When monoclinic CsMn2GeI8 (No. 12) is calculated with r2SCAN+U+rVV10, the volume is 41.0 Å³ per atom. When monoclinic Cu2ZnSiTeSe3 (No. 8) is calculated with r2SCAN+rVV10, the volume is 22.1 Å³ per atom. When trigonal Mn6N (No. 162) is calculated with r2SCAN-L, the volume is 10.0 Å³ per atom. We ran DFT-PBEsol on monoclinic ordered Sn0.5Si0.5O2 (No. 9) and found that its volume is 16.6 Å³ per atom. We ran DFT-PBEsol on Sc3As2Se (P-3m1) (+1.5% uniaxial strain along [11-20]) and found that its volume is 20.0 Å³ per atom. When orthorhombic La3Zn2Ge2 (No. 71) is calculated with DFT-r2SCAN, the volume is 25.5 Å³ per atom. When tetragonal RbTl2Zn2F7 (No. 139) is calculated with DFT-r2SCAN, the volume is 15.6 Å³ per atom. When C12Cl8N4O2 (C2/m) is calculated with r2SCAN+D4, the volume is 15.9 Å³ per atom. We ran DFT-r2SCAN on rhombohedral ordered Cs0.5Na0.5GaH4 (No. 148) and found that its volume is 16.7 Å³ per atom. We ran DFT-r2SCAN on rhombohedral Y6VO12 (No. 148) and found that its volume is 13.1 Å³ per atom. We ran DFT-r2SCAN on hexagonal ZrNi2Cd3 (No. 191) and found that its volume is 17.8 Å³ per atom. We ran PET-OMat-S (machine-learned potential) on tetragonal magnesium germanium diphosphide (No. 115) and found that its volume is 22.5 Å³ per atom.